Simulation summary

We ran Boltzmann equation in PET-MAD, on a structure that the potential relaxed and DFT didn't on K2CaOsO6 (space group Fm-3m, No. 225) (temperature: 300) and found that its isotropic average of the lattice thermal conductivity κl at 300 K from MLP-based BTE calculations is 5.18 W/m·K, its maximum directional lattice thermal conductivity κ_lat at T = 300 K (BTE with MLIP force constants) is 5.18 W/m·K, its lattice thermal conductivity along the least conductive direction at 300 K (BTE, machine-learned potential) is 5.18 W/m·K, its ratio of κL along the most conductive direction to that along the least conductive at 300 K (Boltzmann transport, ML interatomic potential) is 1.00, its directionally averaged lattice thermal conductivity κL of the isotopically pure crystal at 300 K from the phonon BTE with an ML potential is 5.32 W/m·K and its mean relative phonon linewidth at 300 K (BTE, machine-learning potential) is 4.3 %.